At the r2SCAN+rVV10 level, cubic SnO2 (tin dioxide) [Fd-3m] shows a magnetic moment per formula unit of 0.00 μB.

According to r2SCAN+rVV10, tetragonal Na4Ag2PbBr4Cl4 [I4/mmm] has a magnetic moment per formula unit of 0.00 μB.